[r²SCAN] cerium(III) thioborate [Pna2₁, No. 33]: splitting between the top valence band and the next same-spin band = 0.00 eV, magnitude of the VBM offset between spin channels = 1.07 eV